Computed values

## Mg3B7O13F (R3c)
r2SCAN meta-GGA results
dimensionless Fröhlich coupling strength for electrons: 2.34
electron polaron stabilization energy: 244 meV
electron effective mass including polaronic renormalisation: 1.2 mₑ
Frohlich coupling strength for holes: 5.87
⟨ħω_LO⟩: 101 meV

## RbAlF4 (P4/mbm)
r2SCAN meta-GGA results
dimensionless Fröhlich coupling strength for electrons: 4.50
electron polaron stabilization energy: 208 meV
electron effective mass including polaronic renormalisation: 1.5 mₑ
⟨ħω_LO⟩: 43 meV

## theta-aluminum(III) oxide (C2/m)
r2SCAN meta-GGA results
dimensionless Fröhlich coupling strength for electrons: 1.62
electron polaron stabilization energy: 164 meV
electron effective mass including polaronic renormalisation: 0.54 mₑ
Frohlich coupling strength for holes: 4.90
hole polaron stabilization energy: 521 meV
⟨ħω_LO⟩: 99 meV

## NaSbO3 (Fd-3m)
r2SCAN meta-GGA results
dimensionless Fröhlich coupling strength for electrons: 1.84
electron polaron stabilization energy: 115 meV
electron effective mass including polaronic renormalisation: 0.44 mₑ
⟨ħω_LO⟩: 61 meV